DFT results

r²SCAN+rVV10 gives non-crystalline Sb₂₈Te₂₀Se₅₂ (remark: a learned potential made the glass; this method failed its lab check; its conductivities tend to be low) a Allen-Feldman thermal conductivity (100 K) of 0.154 W/(m K), a Allen-Feldman thermal conductivity (150 K) of 0.162 W/(m K), a Allen-Feldman thermal conductivity (200 K) of 0.166 W/(m K), a Allen-Feldman thermal conductivity (250 K) of 0.167 W/(m K), a Allen-Feldman thermal conductivity (400 K) of 0.169 W/(m K) and a Allen-Feldman thermal conductivity (500 K) of 0.170 W/(m K).
r²SCAN+rVV10 gives amorphous Si81La14Al5 oxynitride with 19% N (remark: a learned potential made the glass; this method failed its lab check; its conductivities tend to be low) a Allen-Feldman thermal conductivity (600 K) of 1.04 W/(m K).
r²SCAN+rVV10 gives amorphous Ga40Sn40In20 oxide (remark: a learned potential made the glass; this method failed its lab check; its conductivities tend to be low) a Allen-Feldman thermal conductivity (600 K) of 0.960 W/(m K).
r²SCAN+rVV10 gives non-crystalline Si₃₁C₆₉ (2.896 g/cc) (remark: a learned potential made the glass; this method failed its lab check; its conductivities tend to be low) a Allen-Feldman thermal conductivity (600 K) of 1.55 W/(m K).
r²SCAN+rVV10 predicts that non-crystalline 59.1SnO₂·13.6Ga₂O₃·27.3ZnO (remark: a learned potential made the glass; this method failed its lab check; its conductivities tend to be low) has a Allen-Feldman thermal conductivity (100 K) of 0.445 W/(m K), a Allen-Feldman thermal conductivity (150 K) of 0.594 W/(m K), a Allen-Feldman thermal conductivity (200 K) of 0.696 W/(m K), a Allen-Feldman thermal conductivity (250 K) of 0.766 W/(m K), a Allen-Feldman thermal conductivity (400 K) of 0.876 W/(m K) and a Allen-Feldman thermal conductivity (500 K) of 0.909 W/(m K).
r²SCAN+rVV10 predicts that non-crystalline 74.9HfO₂·17Al₂O₃·8.2ZrO₂ (remark: a learned potential made the glass; this method failed its lab check; its conductivities tend to be low) has a Allen-Feldman thermal conductivity (100 K) of 0.393 W/(m K), a Allen-Feldman thermal conductivity (150 K) of 0.564 W/(m K), a Allen-Feldman thermal conductivity (200 K) of 0.698 W/(m K), a Allen-Feldman thermal conductivity (250 K) of 0.799 W/(m K), a Allen-Feldman thermal conductivity (400 K) of 0.966 W/(m K) and a Allen-Feldman thermal conductivity (500 K) of 1.02 W/(m K).
r²SCAN+rVV10 gives non-crystalline 33.5SnO₂·32.4ZnO·25.9MgO·8.1Ga₂O₃ (remark: a learned potential made the glass; this method failed its lab check; its conductivities tend to be low) a Allen-Feldman thermal conductivity (600 K) of 0.964 W/(m K).
r²SCAN+rVV10 gives non-crystalline Si₆₄N₃₁H₅ (2.608 g/cc) (remark: a learned potential made the glass; this method failed its lab check; its conductivities tend to be low) a Allen-Feldman thermal conductivity (100 K) of 0.425 W/(m K), a Allen-Feldman thermal conductivity (150 K) of 0.610 W/(m K), a Allen-Feldman thermal conductivity (200 K) of 0.730 W/(m K), a Allen-Feldman thermal conductivity (250 K) of 0.808 W/(m K), a Allen-Feldman thermal conductivity (400 K) of 0.924 W/(m K) and a Allen-Feldman thermal conductivity (500 K) of 0.958 W/(m K).
r²SCAN+rVV10 predicts that amorphous Nb61Si39 oxide (remark: a learned potential made the glass; the cells have voids; this method failed its lab check; its conductivities tend to be low) has a Allen-Feldman thermal conductivity (100 K) of 0.350 W/(m K), a Allen-Feldman thermal conductivity (150 K) of 0.467 W/(m K), a Allen-Feldman thermal conductivity (200 K) of 0.549 W/(m K), a Allen-Feldman thermal conductivity (250 K) of 0.609 W/(m K), a Allen-Feldman thermal conductivity (400 K) of 0.718 W/(m K) and a Allen-Feldman thermal conductivity (500 K) of 0.757 W/(m K).
r²SCAN+rVV10 predicts that non-crystalline 58.7Al₂O₃·41.3HfO₂ (remark: a learned potential made the glass; this method failed its lab check; its conductivities tend to be low) has a Allen-Feldman thermal conductivity (600 K) of 1.36 W/(m K).
r²SCAN+rVV10 predicts that amorphous Ge39Si11S50 (remark: a learned potential made the glass; this method failed its lab check; its conductivities tend to be low) has a Allen-Feldman thermal conductivity (100 K) of 0.197 W/(m K), a Allen-Feldman thermal conductivity (150 K) of 0.220 W/(m K), a Allen-Feldman thermal conductivity (200 K) of 0.231 W/(m K), a Allen-Feldman thermal conductivity (250 K) of 0.236 W/(m K), a Allen-Feldman thermal conductivity (400 K) of 0.244 W/(m K) and a Allen-Feldman thermal conductivity (500 K) of 0.246 W/(m K).
r²SCAN+rVV10 predicts that non-crystalline Ge₃₁Sb₂₂Se₄₇ (remark: a learned potential made the glass; this method failed its lab check; its conductivities tend to be low) has a Allen-Feldman thermal conductivity (600 K) of 0.175 W/(m K).
r²SCAN+rVV10 predicts that non-crystalline 75HfO₂·13SiO₂·12GeO₂ (remark: a learned potential made the glass; this method failed its lab check; its conductivities tend to be low) has a Allen-Feldman thermal conductivity (600 K) of 0.836 W/(m K).
r²SCAN+rVV10 gives non-crystalline 78HfO₂·12.1ZrO₂·5.5Lu₂O₃·4.4Al₂O₃ (remark: a learned potential made the glass; this method failed its lab check; its conductivities tend to be low) a Allen-Feldman thermal conductivity (600 K) of 0.963 W/(m K).
r²SCAN+rVV10 predicts that non-crystalline 54ZrO₂·22.6La₂O₃·18.2Al₂O₃·5.1Nb₂O₅ (remark: a learned potential made the glass; this method failed its lab check; its conductivities tend to be low) has a Allen-Feldman thermal conductivity (600 K) of 0.980 W/(m K).
r²SCAN+rVV10 gives amorphous Si56Y31B13 oxide (remark: a learned potential made the glass; this method failed its lab check; its conductivities tend to be low) a Allen-Feldman thermal conductivity (100 K) of 0.407 W/(m K), a Allen-Feldman thermal conductivity (150 K) of 0.542 W/(m K), a Allen-Feldman thermal conductivity (200 K) of 0.632 W/(m K), a Allen-Feldman thermal conductivity (250 K) of 0.695 W/(m K), a Allen-Feldman thermal conductivity (400 K) of 0.807 W/(m K) and a Allen-Feldman thermal conductivity (500 K) of 0.847 W/(m K).
r²SCAN+rVV10 gives non-crystalline As₂₁Sb₃₂Te₄₇ (remark: a learned potential made the glass; this method failed its lab check; its conductivities tend to be low) a Allen-Feldman thermal conductivity (600 K) of 0.159 W/(m K).
r²SCAN+rVV10 gives amorphous C31N28Si24H17 at 2.571 g/cm³ (remark: a learned potential made the glass; this method failed its lab check; its conductivities tend to be low) a Allen-Feldman thermal conductivity (600 K) of 1.45 W/(m K).
r²SCAN+rVV10 predicts that non-crystalline Ge₂₇As₃₆Te₃₇ (remark: a learned potential made the glass; this method failed its lab check; its conductivities tend to be low) has a Allen-Feldman thermal conductivity (100 K) of 0.137 W/(m K), a Allen-Feldman thermal conductivity (150 K) of 0.144 W/(m K), a Allen-Feldman thermal conductivity (200 K) of 0.147 W/(m K), a Allen-Feldman thermal conductivity (250 K) of 0.148 W/(m K), a Allen-Feldman thermal conductivity (400 K) of 0.150 W/(m K) and a Allen-Feldman thermal conductivity (500 K) of 0.150 W/(m K).
r²SCAN+rVV10 gives non-crystalline 48.4Al₂O₃·41.3SiO₂·10.3Ta₂O₅ (remark: a learned potential made the glass; this method failed its lab check; its conductivities tend to be low) a Allen-Feldman thermal conductivity (600 K) of 1.23 W/(m K).
r²SCAN+rVV10 predicts that non-crystalline Si₄₃C₉N₂₇H₂₁ (2.401 g/cc) (remark: a learned potential made the glass; this method failed its lab check; its conductivities tend to be low) has a Allen-Feldman thermal conductivity (100 K) of 0.372 W/(m K), a Allen-Feldman thermal conductivity (150 K) of 0.555 W/(m K), a Allen-Feldman thermal conductivity (200 K) of 0.685 W/(m K), a Allen-Feldman thermal conductivity (250 K) of 0.778 W/(m K), a Allen-Feldman thermal conductivity (400 K) of 0.935 W/(m K) and a Allen-Feldman thermal conductivity (500 K) of 0.988 W/(m K).
r²SCAN+rVV10 predicts that non-crystalline 35ZrO₂·65TeO₂ (remark: a learned potential made the glass; this method failed its lab check; its conductivities tend to be low) has a Allen-Feldman thermal conductivity (100 K) of 0.312 W/(m K), a Allen-Feldman thermal conductivity (150 K) of 0.415 W/(m K), a Allen-Feldman thermal conductivity (200 K) of 0.488 W/(m K), a Allen-Feldman thermal conductivity (250 K) of 0.541 W/(m K), a Allen-Feldman thermal conductivity (400 K) of 0.628 W/(m K) and a Allen-Feldman thermal conductivity (500 K) of 0.656 W/(m K).
r²SCAN+rVV10 gives amorphous Si52Al48 oxide (remark: a learned potential made the glass; this method failed its lab check; its conductivities tend to be low) a Allen-Feldman thermal conductivity (100 K) of 0.447 W/(m K), a Allen-Feldman thermal conductivity (150 K) of 0.653 W/(m K), a Allen-Feldman thermal conductivity (200 K) of 0.803 W/(m K), a Allen-Feldman thermal conductivity (250 K) of 0.914 W/(m K), a Allen-Feldman thermal conductivity (400 K) of 1.11 W/(m K) and a Allen-Feldman thermal conductivity (500 K) of 1.18 W/(m K).
r²SCAN+rVV10 predicts that non-crystalline 74.7SiO₂·20SrO·5.3La₂O₃ (remark: a learned potential made the glass; this method failed its lab check; its conductivities tend to be low) has a Allen-Feldman thermal conductivity (600 K) of 0.781 W/(m K).
r²SCAN+rVV10 predicts that non-crystalline Ge₁₈Si₃₀Te₃₆Se₁₆ (remark: a learned potential made the glass; this method failed its lab check; its conductivities tend to be low) has a Allen-Feldman thermal conductivity (600 K) of 0.146 W/(m K).
r²SCAN+rVV10 predicts that non-crystalline Si₀.₆₃Y₀.₂₅Al₀.₁₂O₁.₂₅₃N₀.₃₇₄ (remark: a learned potential made the glass; this method failed its lab check; its conductivities tend to be low) has a Allen-Feldman thermal conductivity (100 K) of 0.414 W/(m K), a Allen-Feldman thermal conductivity (150 K) of 0.592 W/(m K), a Allen-Feldman thermal conductivity (200 K) of 0.721 W/(m K), a Allen-Feldman thermal conductivity (250 K) of 0.814 W/(m K), a Allen-Feldman thermal conductivity (400 K) of 0.978 W/(m K) and a Allen-Feldman thermal conductivity (500 K) of 1.04 W/(m K).
r²SCAN+rVV10 predicts that non-crystalline Si₀.₇Ca₀.₂₄Al₀.₀₆O₀.₄₁₃N₀.₈₇₈ (remark: a learned potential made the glass; this method failed its lab check; its conductivities tend to be low) has a Allen-Feldman thermal conductivity (100 K) of 0.430 W/(m K), a Allen-Feldman thermal conductivity (150 K) of 0.648 W/(m K), a Allen-Feldman thermal conductivity (200 K) of 0.808 W/(m K), a Allen-Feldman thermal conductivity (250 K) of 0.926 W/(m K), a Allen-Feldman thermal conductivity (400 K) of 1.13 W/(m K) and a Allen-Feldman thermal conductivity (500 K) of 1.20 W/(m K).
r²SCAN+rVV10 predicts that amorphous Si58Mg42 oxide (remark: a learned potential made the glass; this method failed its lab check; its conductivities tend to be low) has a Allen-Feldman thermal conductivity (600 K) of 1.26 W/(m K).
r²SCAN+rVV10 predicts that non-crystalline 93.6TiO₂·6.4Sc₂O₃ (remark: a learned potential made the glass; this method failed its lab check; its conductivities tend to be low) has a Allen-Feldman thermal conductivity (100 K) of 0.530 W/(m K), a Allen-Feldman thermal conductivity (150 K) of 0.790 W/(m K), a Allen-Feldman thermal conductivity (200 K) of 0.978 W/(m K), a Allen-Feldman thermal conductivity (250 K) of 1.11 W/(m K), a Allen-Feldman thermal conductivity (400 K) of 1.33 W/(m K) and a Allen-Feldman thermal conductivity (500 K) of 1.39 W/(m K).
r²SCAN+rVV10 gives non-crystalline 67.5SiO₂·21.9Li₂O·10.6B₂O₃ (remark: a learned potential made the glass; this method failed its lab check; its conductivities tend to be low) a Allen-Feldman thermal conductivity (100 K) of 0.422 W/(m K), a Allen-Feldman thermal conductivity (150 K) of 0.598 W/(m K), a Allen-Feldman thermal conductivity (200 K) of 0.723 W/(m K), a Allen-Feldman thermal conductivity (250 K) of 0.814 W/(m K), a Allen-Feldman thermal conductivity (400 K) of 0.974 W/(m K) and a Allen-Feldman thermal conductivity (500 K) of 1.03 W/(m K).
r²SCAN+rVV10 predicts that amorphous Si95B5 oxynitride with 95% N (remark: a learned potential made the glass; this method failed its lab check; its conductivities tend to be low) has a Allen-Feldman thermal conductivity (600 K) of 1.85 W/(m K).
r²SCAN+rVV10 predicts that amorphous Si67Al33 oxynitride with 37% N (remark: a learned potential made the glass; this method failed its lab check; its conductivities tend to be low) has a Allen-Feldman thermal conductivity (600 K) of 1.50 W/(m K).